{"formula": "Sc₂CaSe₄", "sg": "Fd3̄m, No. 227", "xc": "r²SCAN", "electron mass in the lightest direction [mₑ]": 0.72, "electron mass in the heaviest direction [mₑ]": 0.72, "electrons' distance to the next band at their edge [eV]": 0.00, "electrons' least distance to the next band, among the states near their edge [eV]": 0.00, "distance from the electrons' edge to the other spin's [eV]": 0.00, "hole mass in the lightest direction [mₑ]": 2.09}
{"formula": "SnTiO₃", "sg": "P3̄1c, No. 163", "xc": "r²SCAN", "electron mass in the lightest direction [mₑ]": 2.19, "electron mass in the heaviest direction [mₑ]": 2.50, "electrons' distance to the next band at their edge [eV]": 0.09, "electrons' least distance to the next band, among the states near their edge [eV]": 0.00, "distance from the electrons' edge to the other spin's [eV]": 0.00, "hole mass in the lightest direction [mₑ]": 0.50}